compound & symmetry & system & method & remark & result \\
\hline
In₂Pd₈Sc & #12 & - & DFT (r2SCAN) & - & average imaginary part of the interband relative permittivity (800–2500 nm) 43 \\
U₂LaO₇ & #11 & - & hybrid DFT (HSE06) & - & calculated E_gap 2.04 eV \\
Ga₃ZnZr₂ & #166 & - & DFT (r2SCAN) & - & g(E_F) 0.46 per eV per atom \\
CsCaSbCl6 & P312 & -0.5% biaxial strain in the (0001) plane & DFT-PBEsol & - & cell volume per atom 35.4 Å³ per atom \\
Fe₂MnCrN & #123 & - & DFT (r2SCAN) & - & magnitude of C_Q(N) 0.955 MHz; max. NQR freq. (N) 0.716 MHz \\
corundum-structured alumina (01−12) covered by antimony (0001) & - & - & r2SCAN+rVV10 with HSE06 band edges & - & Schottky barrier Φ_n 4.83 eV \\
In4As3P & P-43m & interstitial P & hybrid DFT (HSE06) & - & ε(+1/0) − E_v 0.65 eV; E_c − ε(+1/0) 0.00 eV \\
AlReHf₂ & #225 & - & DFT (r2SCAN) & - & B_0 170 GPa \\
pyrochlore ytterbium titanate & - & - & hybrid DFT (HSE06) & - & formation enthalpy -3.34 eV per atom \\
Au₅PdMg₂ & #55 & - & DFT (r2SCAN) & - & absorptive part of the interband relative permittivity at 3 eV 10; absorptive part of the interband relative permittivity at 5 eV 4.7 \\
Ni₂FeY & #166 & - & r2SCAN + SOC & - & MAE density -1.29 MJ/m³; magnetic anisotropy energy (MAE) -0.16 meV per magnetic atom; μ₀M_spin 0.64 T \\
Re on InP(001) & - & - & r2SCAN with HSE06 band edges & this method failed a lab check: a barrier's change between two contacts on one III–V crystal; this method failed a lab check: a barrier's change between two nitrides or other such compounds on Si or Ge & Schottky barrier Φ_n 0.33 eV; Schottky barrier Φ_p 1.00 eV \\